Calculated properties

Hf2MnIn in P4/mmm, tetragonal was studied in vdW-DF2, where its volume of the conventional unit cell (4 atoms) equals 80.78 Å³. Mg2Fe3Ga in R-3m, rhombohedral was studied in DFT-LDA, where its unit cell volume (hexagonal axes, 18 atoms) equals 239.0 Å³ and its volume per atom equals 13.28 Å³. SrIr2 in Fd-3m, cubic was studied in RPBE, where its conventional cell volume (24 atoms) equals 476.2 Å³. Within r²SCAN+U, NaGdTi2O6 in Pmn2_1, orthorhombic is found to have a unit cell volume of 222.8 Å³ and a number of atoms in the cell of 20. Within HSE, Cs2MgI2Cl2 in I4/mmm, tetragonal is found to have a cell volume (Z = 2) of 532.5 Å³. Within r²SCAN, Fe13O20 in P2_1/c, monoclinic is found to have a cell volume V of 656.0 Å³ and a number of atoms in the cell of 66. K2MnPoO6 in Fm-3m was studied in PBE+U, where its unit cell volume equals 542.8 Å³ and its number of formula units Z equals 4. BaSrHfZrO6 in Pmmm, orthorhombic was studied in GGA-PBE, where its conventional cell volume (10 atoms) equals 146.9 Å³. SrPdGa in Pnma, orthorhombic was studied in r²SCAN, where its cell volume V (Z = 4) equals 268.0 Å³. Within r²SCAN+D3(BJ), Ba2CdSbO6 in Fm-3m, cubic is found to have a conventional cell volume of 587.2 Å³ and a number of atoms in the cell of 40. Within r²SCAN, NiBe3 in I4/mmm, tetragonal is found to have a volume of the conventional unit cell (Z = 2) of 66.80 Å³. Within r²SCAN, SrCu in Cmcm, orthorhombic is found to have a volume of the conventional unit cell (Z = 4) of 226.1 Å³.